DFT results

We ran optB88-vdW on the magnesium scandium zirconium nitride MgScZr2N [P4/mmm, tetragonal] and found that its volume of the conventional unit cell (Z = 1) is 91.60 Å³. We ran PBEsol on SnRbCsFI5 [Imm2, orthorhombic] and found that its volume of the conventional unit cell (Z = 2) is 741.8 Å³. We ran HSE06 on Nb2AgCuCs4S8 [F222, orthorhombic] and found that its volume of the conventional unit cell (64 atoms) is 2105 Å³ and its volume per atom is 32.89 Å³. We ran rev-vdW-DF2 on In4Te2SeS [Cm, monoclinic] and found that its volume of the conventional unit cell is 514.7 Å³ and its number of formula units Z is 2. We ran PET-OMat-S (machine-learned potential) on AlB2N3 [I-4m2, tetragonal] and found that its volume of the conventional unit cell is 88.57 Å³ and its number of formula units Z is 2. We ran LDA on the tin zinc sulfide SnZn3S4 [P-43m, cubic] and found that its volume of the conventional unit cell (Z = 1) is 173.2 Å³. When KBrCl6 [C2/m, monoclinic] is calculated with PET-MAD-S 1.6 (machine-learned potential), the volume of the conventional unit cell (Z = 2) is 505.1 Å³. When the barium zinc oxide Ba2ZnO3 [C2/c, monoclinic] is calculated with r²SCAN+rVV10, the volume of the conventional unit cell is 825.1 Å³, the number of formula units Z is 8 and the volume per atom is 17.19 Å³. When Ga2AlN2Sb [Cm] is calculated with PET-OMAD-S (machine-learned potential), the volume of the conventional unit cell is 183.3 Å³ and the number of formula units Z is 2. When GeSi5C6 [P31m, trigonal] is calculated with PBEsol, the volume of the conventional unit cell (Z = 1) is 128.7 Å³. When the lanthanum scandium antimonide La5ScSb6 [C2/m, monoclinic] is calculated with r²SCAN, the volume of the conventional unit cell (Z = 2) is 808.2 Å³. We ran SCAN+rVV10 on YRhSe [F-43m] and found that its volume of the conventional unit cell (Z = 4) is 245.8 Å³ and its volume per atom is 20.48 Å³. We ran SCAN+rVV10 on the Li-Be-Zr-Au compound LiBeZrAu [F-43m, cubic] and found that its volume of the conventional unit cell is 239.4 Å³ and its number of formula units Z is 4. We ran r²SCAN on the Y-Mn-Sn compound YMn4Sn [F-43m, cubic] and found that its volume of the conventional unit cell is 438.2 Å³, its number of formula units Z is 4 and its volume per atom is 18.26 Å³. When Zr7B3 [P-6m2] is calculated with r²SCAN, the volume of the conventional unit cell (Z = 8) is 1394 Å³. We ran r²SCAN on the vanadium aluminum carbide V3AlC2 [P63/mmc, hexagonal] and found that its volume of the conventional unit cell (Z = 2) is 130.6 Å³ and its volume per atom is 10.88 Å³. When ScTaB2 [Amm2] is calculated with LDA, the volume of the conventional unit cell (8 atoms) is 93.06 Å³ and the volume per atom is 11.63 Å³. When In5AlAs4Sb2 [P3m1] is calculated with r²SCAN+SOC, the volume of the conventional unit cell is 355.9 Å³ and the number of atoms in the cell is 12. When TiCo2In [Fm-3m] is calculated with LDA, the volume of the conventional unit cell is 208.1 Å³ and the number of atoms in the cell is 16. When the cesium lithium zirconium selenide Cs2Li2ZrSe4 [C222, orthorhombic] is calculated with r²SCAN, the volume of the conventional unit cell (Z = 2) is 582.6 Å³ and the volume per atom is 32.36 Å³. When CaHfN2 [I41/amd] is calculated with PET-OMat-S (machine-learned potential), the volume of the conventional unit cell (Z = 4) is 208.5 Å³. We ran MACE-MPA-0 (machine-learned potential) on the lanthanum scandium oxide LaScO3 [P3m1, trigonal] and found that its volume of the conventional unit cell is 71.29 Å³ and its number of formula units Z is 1. We ran PBE on cubic CoGe and found that its volume of the conventional unit cell is 99.62 Å³ and its number of formula units Z is 4. We ran r²SCAN on the potassium arsenide K3As7 [R3, rhombohedral] and found that its volume of the conventional unit cell (hexagonal axes) is 1075 Å³ and its number of formula units Z is 3.